Nb2Se5 (space group Pmmn) | SevenNet-0 (machine-learned potential) | modulus of rigidity (Hill average) 14.70 GPa | E_Hill 40.51 GPa | ν_H 0.378 | polycrystalline longitudinal sound velocity 4.063 km s⁻¹ | polycrystalline transverse sound velocity 1.800 km s⁻¹ | θ_D from the mean sound velocity 193.9 K